DFT results

Formula	Space group	Case	Method	Result
CoNi5Ga6	Immm	-	DFT (r2SCAN)	states at the Fermi level 0.37 per eV per atom
Sn2UNa2S6	C2/m, no. 12	119Sn Mössbauer spectrum	r2SCAN+rVV10	isomer shift against CaSnO3 or SnO2 (Sn) 3.66 mm/s; quadrupole splitting (Sn) -0.33 mm/s; field gradient Vzz (Sn) 4.00 ×10²¹ V/m²; field gradient's asymmetry (Sn) 0.03
C15 Mg2La	-	(100) surface, terminated by 2 Mg, with La beneath	DFT (r2SCAN)	work function 3.45 eV
Zr7Sr2O16	R-3, no. 148	strontium interstitial (Sr_i)	hybrid DFT (HSE06)	transition level above valence band (+2/+1) 4.49 eV; transition level below conduction band (+2/+1) 1.18 eV